| compound | symmetry | functional | result |
|---|---|---|---|
| CrSCl | Pmmn | r²SCAN+rVV10 | cell volume (6 atoms) 119.0 Å³ |
| erniggliite (Tl$_{2}$As$_{2}$SnS$_{6}$) | - | GGA-PBE | cell volume (Z = 1) 299.8 Å³ |
| ZrTiS4 | P-4m2 | r²SCAN | cell volume 117.5 Å³; number of formula units Z 1; volume per atom 19.59 Å³ |
| TiRuIrAl | F$\bar{4}$3m | r²SCAN | cell volume (Z = 4) 222.6 Å³ |
| SrCa2Cl6 | C2/c | r²SCAN+rVV10 | cell volume 927.4 Å³; number of formula units Z 4; volume per atom 25.76 Å³ |
| YRh2H6 | C2/m | r²SCAN | cell volume 161.5 Å³; number of atoms in the cell 18 |
| Li$_{3}$Mn$_{2}$CoP$_{3}$ | P4/nmm | r²SCAN | cell volume 273.2 Å³; number of atoms in the cell 18; volume per atom 15.18 Å³ |
| Sn7Si | P3m1 | PET-MAD-S 1.6 (machine-learned potential) | cell volume 267.3 Å³; number of formula units Z 1; volume per atom 33.41 Å³ |
| Ti$_{6}$CoS$_{2}$ | P$\bar{6}$2m | PET-OMat-S (machine-learned potential) | cell volume (9 atoms) 130.9 Å³; volume per atom 14.55 Å³ |
| Y$_{3}$AgZn$_{3}$Si$_{2}$ | P$\bar{6}$2m | GGA-PBEsol | cell volume (Z = 1) 169.3 Å³; volume per atom 18.81 Å³ |
| VIn$_{2}$Ga | P4$_{2}$/mnm | GGA-PBE | cell volume (16 atoms) 353.9 Å³ |
| TeSeO$_{4}$ | P2$_{1}$ | r²SCAN+rVV10 | cell volume (24 atoms) 338.9 Å³ |